[r2SCAN+rVV10] an amorphous solid of 25.0% Ge, 25.0% Sb, 50.0% Te by atoms (remark: a learned potential made the glass): lattice vibrational entropy at 300 K = 5.75 k_B per atom, zero-point energy = 19.0 meV/atom